First-principles data

Sr2RuN2 [I4/mmm, no. 139] was studied in DFT-PBEsol, where its shear modulus (Hill average) equals 35.54 GPa, its Young's modulus (Hill average) equals 91.80 GPa, its elastic constant C11 equals 97.83 GPa, its elastic constant C12 equals 60.66 GPa, its elastic constant C13 equals 43.74 GPa and its elastic constant C33 equals 181.3 GPa.

Within r2SCAN+rVV10 shifted to the HSE06 gap, Tl5US5 [C2/m, no. 12] is found to have a refractive index at long wavelengths of 2.83, an electronic permittivity of 8.01, a refractive index at 589 nm of 3.24, a birefringence at long wavelengths of 0.150, a birefringence at 589 nm of 0.215 and an onset of direct absorption at 1 per μm of 2.29 eV.

Within DFT-r2SCAN, the MgGa2SiN4 (230) surface [Pmn2_1, no. 31] is found to have a surface energy of 1.91 J/m².

Within DFT-r2SCAN, La3Rh2Al4 [C2/m, no. 12] is found to have an elastic constant (C44) of 36.7 GPa, an elastic constant (C55) of 24.9 GPa, an elastic constant (C66) of 38.4 GPa, an elastic constant (C15) of 3.0 GPa, an elastic constant (C25) of 3.5 GPa and an elastic constant (C35) of 3.1 GPa.

HfTiMoCo [P4mm, no. 99] was studied in DFT-r2SCAN (remark: metallic, and in good metals electrons carry most of the heat), where its bulk over shear modulus equals 2.64, its longitudinal sound speed equals 4.90 km/s, its transverse sound speed equals 2.46 km/s, its mean sound speed equals 2.76 km/s, its Debye temperature equals 327 K and its minimum lattice thermal conductivity equals 0.87 W/(m K).

Within DFT-r2SCAN, Pt8Be [I4/mmm, no. 139] is found to have a computed band gap of 0.00 eV.

Within DFT-HSE06, the Bi10O12(SeO4)3 (100) surface [C2, no. 5] (top layer BiO, then O, from the bulk band edges) is found to have a surface ionization energy of 6.90 eV.

Ba3AuZn [P2_1/m, no. 11] was studied in DFT-r2SCAN, where its elastic constant (C46) equals 0.4 GPa.

Lu2OsAg [Fm-3m] was studied in DFT-r2SCAN, where its states at Fermi level with spin-orbit coupling equals 0.56 per eV per atom.

HfSe2 [R-3m, no. 166] was studied in MS-PBEl (remark: doubtful: it includes the strain energy of another functional's geometry), where its energy of formation equals -1.33 eV per atom.

Electrons in Sr3Al2O6 [I4/mmm] was studied in r2SCAN + spin-orbit coupling, where its Seebeck coefficient at 900 K (doping 1e+18 per cm³) equals -659 μV/K, its Seebeck coefficient at 900 K (doping 1e+19 per cm³) equals -461 μV/K, its Seebeck coefficient at 900 K (doping 1e+20 per cm³) equals -271 μV/K and its Seebeck coefficient at 900 K (doping 1e+21 per cm³) equals -105 μV/K.

VMnPd6 [P4/mmm, no. 123] was studied in PBEsol+SOC, where its density of states within about 0.2 eV of the Fermi level equals 0.622 states/eV per atom, its largest spin moment on one atom equals 3.861 μB and its largest orbital moment on one atom, in size equals 0.013 μB.

Sr2CoO2Br2 [I4/mmm] was studied in r2SCAN+U+rVV10, where its mean Bader basin volume (Sr) equals 16.9 Å³, its mean Bader basin volume (Co) equals 10.1 Å³, its mean Bader basin volume (O) equals 13.0 Å³ and its mean Bader basin volume (Br) equals 32.8 Å³.

Within r2SCAN+rVV10, Sb4Te3 [R-3m] is found to have a bulk modulus of 34 GPa.

Within PET-OMat-S (machine-learned potential), YInSc2Te2 [P4mm] (-0.8% biaxial strain in the (001) plane) is found to have a lowest optical phonon at the zone centre (negative if imaginary) of 28.34 cm⁻¹.

Sm3NS3 [Pnma] was studied in DFT-r2SCAN (remark: 4f moments left out), where its net moment equals 0.00 μB per atom.

Within r2SCAN+rVV10 with HSE06 band edges, Ag2SiS3(001) [P2_1/c] on a Zr3GeO8(101) [I-42m] substrate is found to have a valence offset (film less substrate) of 2.02 eV and a conduction offset (film less substrate) of -1.19 eV.

V4O7F5 [P1, no. 1] was studied in r2SCAN+U, where its volume equals 12.6 Å³ per atom.

Within v2-sregTM, Ag2ZnO4 [Fd-3m, no. 227] (remark: doubtful: a missing or small moment may come from starting with too little spin, or none) is found to have a density of states within about 0.4 eV of the Fermi level of 1.028 states/eV per atom.

LaPt4In [F-43m] was studied in PBEsol + spin-orbit coupling, where its plasma energy equals 2.9 eV, its root mean square Fermi speed equals 0.36 ×10⁶ m/s, its coupling weighted logarithmic mean phonon energy equals 5.9 meV, its coupling weighted root mean square phonon energy equals 8.9 meV, its lambda times mean square phonon energy equals 58 meV² and its phonon energy below which half of lambda lies equals 5.8 meV.

Ba2Pd3Sn4Bi [P-4m2, no. 115] was studied in DFT-r2SCAN, where its interband ε2 (3 eV) equals 10 and its interband ε2 (5 eV) equals 6.5.

NaHgCdF6 [Pc, no. 7] was studied in r2SCAN shifted to the HSE06 gap, where its computed onset above band gap equals 0.03 eV, its onset of direct absorption at 10 per μm equals 1.95 eV, its direct absorption at 589 nm equals 18 per μm and its efficiency of an ideal solar cell 0.5 μm thick by direct absorption equals 25.2 %.

MgNiO2 [R-3m, no. 166] (temperature: 300) was studied in r2SCAN+U (remark: without scattering by spins), where its lattice thermal conductivity in its best direction at 300 K by the Boltzmann equation in r2SCAN+U equals 27.36 W/(m K), its mean lattice thermal conductivity with one isotope of each element at 300 K by the Boltzmann equation in r2SCAN+U equals 27.37 W/(m K), its lattice thermal conductivity along a at 300 K by the Boltzmann equation in r2SCAN+U equals 27.36 W/(m K), its lattice thermal conductivity along b at 300 K by the Boltzmann equation in r2SCAN+U equals 27.36 W/(m K) and its lattice thermal conductivity along c at 300 K by the Boltzmann equation in r2SCAN+U equals 22.68 W/(m K).

Within r2SCAN with HSE06 band edges, a Li interstitial (Li_{i}) in Ga(IO3)3 [P6_3, no. 173] (remark: further charges may be stable) is found to have an emission width at 300 K (hole capture at charge 0) of 0.79 eV.

Fe3Al2Si3O12 [Cc] was studied in r2SCAN+U, where its elastic constant (C44) equals 95.0 GPa, its elastic constant (C55) equals 98.7 GPa, its elastic constant (C66) equals 95.0 GPa, its elastic constant (C15) equals -0.4 GPa, its elastic constant (C25) equals 0.0 GPa and its elastic constant (C35) equals -0.3 GPa.

Within r2SCAN+rVV10, BaCl2 [P-62m, no. 189] is found to have a mean Bader charge (Ba) of 1.61 e and a mean Bader charge (Cl) of -0.81 e.

Within DFT-r2SCAN, LaPd4Bi [F-43m, no. 216] is found to have a density of 11 g/cm³.

the C4N4Te (101) surface [P2_12_12_1, no. 19] was studied in r2SCAN+rVV10, where its surface energy equals 0.20 J/m².

Within DFT-r2SCAN, Zr3PdGa3 [C2/m, no. 12] is found to have an energy of formation of -0.73 eV per atom.

Within r2SCAN+SOC, a neutral Ga vacancy (7-fold site) in CaPdGa11 [P-1] (26-atom cell) is found to have a density of states within about 0.4 eV of the Fermi level of 0.340 states/eV per atom.

Experiment gives PtS2 (P-3m1) a band gap of 0.95 eV. Within DFT-HSE06, PtS2 [P21/c] is found to have a computed band gap of 2.40 eV.

Within DFT-r2SCAN, Y2PtCu4Ga3 [P-4m2, no. 115] is found to have an energy of formation of -0.50 eV per atom.